DFT results

CaSr2O3 (No. 70) by DFT (r2SCAN) → mass-specific isochoric heat capacity at 298 K 0.501 kJ/(kg K)
stillwellite-type BaBAsO5 by DFT (r2SCAN) → mass-specific isochoric heat capacity at 298 K 0.440 kJ/(kg K)
YCu3O6H6Cl3 (No. 164) by DFT (r2SCAN) → mass-specific isochoric heat capacity at 298 K 0.629 kJ/(kg K)
Ba4SnTe5 (I4) by r2SCAN+rVV10 → mass-specific isochoric heat capacity at 298 K 0.188 kJ/(kg K)
Y2PdO4 (Pbca) by DFT (r2SCAN) → mass-specific isochoric heat capacity at 298 K 0.401 kJ/(kg K)
Mg2SeS (No. 122) by DFT (r2SCAN) → mass-specific isochoric heat capacity at 298 K 0.560 kJ/(kg K)
H6OF4 (No. 2) by r2SCAN+rVV10 → mass-specific isochoric heat capacity at 298 K 1.37 kJ/(kg K)
Zr3HfO8 (No. 121) by DFT (r2SCAN) → mass-specific isochoric heat capacity at 298 K 0.390 kJ/(kg K)
C4H6CuO6 (No. 14) by r2SCAN+rVV10 → mass-specific isochoric heat capacity at 298 K 0.860 kJ/(kg K)
Al2SbAs (No. 122) by r2SCAN+rVV10 → mass-specific isochoric heat capacity at 298 K 0.356 kJ/(kg K)
ferroelectric RDP (RbH2PO4) by DFT (r2SCAN) → mass-specific isochoric heat capacity at 298 K 0.602 kJ/(kg K)
ZnTiF6 (R-3) by DFT (r2SCAN) → mass-specific isochoric heat capacity at 298 K 0.725 kJ/(kg K)
hexagonal K2SiF6 by DFT (r2SCAN) → mass-specific isochoric heat capacity at 298 K 0.807 kJ/(kg K)
Sr6CaSnB6O18 (No. 148) by DFT (r2SCAN) → mass-specific isochoric heat capacity at 298 K 0.523 kJ/(kg K)
BiCa2Ba2PO (No. 107) by r2SCAN+rVV10 → mass-specific isochoric heat capacity at 298 K 0.269 kJ/(kg K)
Mg3SeS2 (No. 71) by DFT (r2SCAN) → mass-specific isochoric heat capacity at 298 K 0.635 kJ/(kg K)
Ta2Mg3O8 (No. 15) by DFT (r2SCAN) → mass-specific isochoric heat capacity at 298 K 0.421 kJ/(kg K)
TaCuS3 (No. 62) by DFT (r2SCAN) → mass-specific isochoric heat capacity at 298 K 0.327 kJ/(kg K)
CrYO4F (No. 12) by DFT (r2SCAN) → mass-specific isochoric heat capacity at 298 K 0.583 kJ/(kg K)
LiSmP4O12 (C2/c) by DFT (r2SCAN) → mass-specific isochoric heat capacity at 298 K 0.593 kJ/(kg K)
InAuS (No. 14) by DFT (r2SCAN) → mass-specific isochoric heat capacity at 298 K 0.205 kJ/(kg K)
Mn2MgF6 (No. 136) by r2SCAN+U → mass-specific isochoric heat capacity at 298 K 0.773 kJ/(kg K)
TbSeO3Cl (No. 62) by DFT (r2SCAN) → mass-specific isochoric heat capacity at 298 K 0.376 kJ/(kg K)
Sn3PS4F3 (No. 146) by DFT (r2SCAN) → mass-specific isochoric heat capacity at 298 K 0.427 kJ/(kg K)